We ran GGA-PBE on ThOTe (P4/nmm) and found that its cell volume V is 131.9 Å³ and its number of atoms in the cell is 6.

When BaTcO₄ (I4₁/a) is calculated with r²SCAN, the unit-cell volume (Z = 4) is 402.7 Å³.

We ran r²SCAN on In₂Al₄As₄BiP (P3m1) and found that its conventional cell volume is 306.3 Å³ and its number of formula units Z is 1.

We ran r²SCAN+rVV10 on Fe2SeS2 (P1) and found that its cell volume V (Z = 8) is 796.0 Å³.

When NaGaAs (C2/m) is calculated with HSE12, the volume of the conventional unit cell is 279.7 Å³ and the number of formula units Z is 4.

We ran r²SCAN on CdGeN₂ (I-42d) and found that its cell volume V (16 atoms) is 209.4 Å³.

We ran PET-OMAD-S (machine-learned potential) on A15 V₃Sn (Pm-3n) and found that its volume of the unit cell is 117.5 Å³ and its number of formula units Z is 2.

We ran r²SCAN+rVV10 on Zn₂O(CN₂) (Pmn2₁) and found that its cell volume V (12 atoms) is 142.0 Å³.

We ran r²SCAN on Y2Si2O7 (P21/m) and found that its volume of the unit cell (22 atoms) is 287.3 Å³.

When fcc Fe (Fm-3m) is calculated with GGA-PBE (remark: not the ground state), the unit cell volume is 42.69 Å³ and the number of atoms in the cell is 4.

When SrAgCl₆ (R-3m) is calculated with GGA-PBEsol, the cell volume (hexagonal axes) is 620.7 Å³, the number of formula units Z is 3 and the volume per atom is 25.86 Å³.

When SnSi₃ (Pmmn) is calculated with GFN1-xTB (tight binding), the cell volume (8 atoms) is 193.3 Å³.

We ran GGA-PBEsol on TaTi₅Fe₄Cu₂ (I4/mmm) and found that its volume of the conventional unit cell (24 atoms) is 317.6 Å³ and its volume per atom is 13.23 Å³.

We ran r²SCAN on Cu₂SnSe₂S (Cmc2₁) and found that its unit cell volume is 531.8 Å³ and its number of atoms in the cell is 24.

When CdZn₃O₄ (Cm) is calculated with GGA-PBEsol, the cell volume V is 411.3 Å³, the number of formula units Z is 4 and the volume per atom is 12.85 Å³.

When GaN (P63/mmc) is calculated with DFT-LDA, the conventional cell volume (Z = 2) is 61.14 Å³ and the volume per atom is 15.28 Å³.